SrCu2Zn4 in I4/mmm by r2SCAN meta-GGA -> Bader partial charge averaged over Sr sites 1.25 e, Bader partial charge averaged over Cu sites -0.21 e, Bader partial charge averaged over Zn sites -0.21 e
Sc2AsTe in #166 by r2SCAN meta-GGA -> highest phonon energy ħω_max 32 meV
Ca2Pt6Si in C2/m by HSE06 hybrid DFT -> calculated bandgap energy 0.00 eV
Ca3Sn2O7 in #139 by r2SCAN meta-GGA -> directionally averaged hole effective mass (harmonic mean) 1.224 m0